Simulation summary

* ZrPt₂S₄Se₂ (Cm): rev-vdW-DF2 unit cell volume (Z = 2) 386.6 Å³, volume per atom 21.48 Å³
* Cs2Sr2Cl3I3 (P-4m2): PBE (remark: doubtful) unit cell volume 461.9 Å³, number of atoms in the cell 10, volume per atom 46.19 Å³
* Ag₃PSe₄ (Pmn2₁): r2SCAN+rVV10 unit cell volume 380.0 Å³, number of atoms in the cell 16
* Ga2InNAs2 (Imm2): HSE06 unit cell volume 239.3 Å³, number of formula units Z 2
* Ti₄Ru (P1̄): PET-MAD-S 1.6 (machine-learned potential) unit cell volume (5 atoms) 81.50 Å³, volume per atom 16.30 Å³
* BaZrP₂ (R3̄m): LDA unit cell volume (hexagonal axes, Z = 3) 280.6 Å³
* Ta₂Nb₃P₅ (C2/m): PBEsol unit cell volume 318.9 Å³, number of formula units Z 2
* CaGa₂O₄ (P2₁/c): r2SCAN unit cell volume 728.6 Å³, number of formula units Z 8
* SnSiO₄ (Cmmm): MACE-MPA-0 (machine-learned potential) unit cell volume 122.6 Å³, number of formula units Z 2, volume per atom 10.21 Å³
* HgGa₂Te₂ (P6̄m2): r2SCAN+rVV10 unit cell volume 156.4 Å³, number of atoms in the cell 5
* Cs2WO2F4 (C2/m): MACE-MPA-0+D3(BJ) (machine-learned potential) unit cell volume (Z = 2) 364.6 Å³
* YReB2 (Pnma): r2SCAN unit cell volume (Z = 4) 202.1 Å³, volume per atom 12.63 Å³
* ZrO₂ (P4₂/nmc): PBE unit cell volume (6 atoms) 69.29 Å³
* CsCl-type PdAl: AM05 unit cell volume 28.10 Å³, number of formula units Z 1, volume per atom 14.05 Å³
* ZrTiMn₄ (P6₃mc): r2SCAN unit cell volume 186.0 Å³, number of formula units Z 2
* MgCd₂HgSe₄ (P3m1): PBEsol+D3 unit cell volume 218.5 Å³, number of formula units Z 1
* NH6AsO4 (I-42d): MS2 unit cell volume 453.6 Å³, number of formula units Z 4
* Pd₃Cu₂Ge (Cmmm): HSE06 unit cell volume 165.9 Å³, number of atoms in the cell 12
* Ni₃H₄ (Pm3̄m): r2SCAN unit cell volume (Z = 1) 44.87 Å³, volume per atom 6.410 Å³
* Y4C3 (I-43d): r2SCAN unit cell volume 489.2 Å³, number of formula units Z 4
* σ-Ta2Al (P42/mnm): r2SCAN unit cell volume (Z = 10) 508.8 Å³
* 10H-ZnS (P6₃mc): LDA unit cell volume 374.1 Å³, number of atoms in the cell 20
* Ba₇PtAl₁₆O₃₂ (P1): r2SCAN0 unit cell volume (Z = 1) 813.1 Å³
* CoCuAs (F-43m): r2SCAN unit cell volume 165.0 Å³, number of atoms in the cell 12, volume per atom 13.75 Å³